Computed values

ZrTiZnGa in I-4m2
functional: PBEsol
compression modulus: 121 GPa

trigonal MgSnSeO6 in P312, #149
functional: LDA
remark: doubtful
mh* (harmonic average over directions): 3.587 m₀